Calculated properties

- Y<sub>2</sub>Hf<sub>2</sub>O<sub>5</sub>Se<sub>2</sub> (#139), Mg substituting for Y, at the allowed chemical potentials that minimize its formation energy: r2SCAN with HSE06 band edges (remark: further charges may be stable) ΔH<sub>f</sub> (E<sub>F</sub> = E<sub>VBM</sub> + E<sub>g</sub>/2) 0.42 eV
- BaGeTeO<sub>6</sub> (#149), Sb substituting for Ge, at the allowed chemical potentials that minimize its formation energy: r2SCAN with HSE06 band edges (remark: further charges may be stable) ΔH<sub>f</sub> (E<sub>F</sub> = E<sub>VBM</sub> + E<sub>g</sub>/2) -0.30 eV
- GaAlN<sub>2</sub> (#26), Si substituting for Ga, at the allowed chemical potentials that minimize its formation energy: r2SCAN with HSE06 band edges ΔH<sub>f</sub> (E<sub>F</sub> = E<sub>VBM</sub> + E<sub>g</sub>/2) -0.32 eV
- Sr6SeS5 (C2/m), Li on Sr's site, site 8j at 0.25 0.33 0.75, in the growth that favours it most: r2SCAN+rVV10 with HSE06 band edges ΔH<sub>f</sub> (E<sub>F</sub> = E<sub>VBM</sub> + E<sub>g</sub>/2) 0.58 eV
- AgCdAlTe<sub>3</sub> (#8), N substituting for Te, at (0.16, 0, 0.88) on Wyckoff site 2a, growth optimized to form this defect: r2SCAN+rVV10 with HSE06 band edges (remark: further charges may be stable) ΔH<sub>f</sub> (E<sub>F</sub> = E<sub>VBM</sub> + E<sub>g</sub>/2) 2.91 eV
- CuP2Se (Pbca), S on Se's site, in the growth that favours it most: r2SCAN+rVV10 with HSE06 band edges ΔH<sub>f</sub> (E<sub>F</sub> = E<sub>VBM</sub> + E<sub>g</sub>/2) 0.21 eV
- GaAl4Sb5 (Imm2), Al vacancy, site 4d at 0 0.4 0.0, in the growth that favours it most: r2SCAN+rVV10 with HSE06 band edges (remark: further charges may be stable) ΔH<sub>f</sub> (E<sub>F</sub> = E<sub>VBM</sub> + E<sub>g</sub>/2) 2.02 eV
- stannite Cu<sub>2</sub>BeSnS<sub>4</sub>, missing Cu atom, at the allowed chemical potentials that minimize its formation energy: r2SCAN with HSE06 band edges ΔH<sub>f</sub> (E<sub>F</sub> = E<sub>VBM</sub> + E<sub>g</sub>/2) 0.48 eV